Calculated properties

When HfZrSi4C6 (Cm) is calculated with PBEsol, the unit cell volume (24 atoms) is 287.7 Å³ and the volume per atom is 11.99 Å³. We ran r2SCAN on BaTa2O6 (barium tantalum oxide) (P63/mcm) and found that its unit-cell volume is 281.5 Å³ and its number of formula units Z is 2.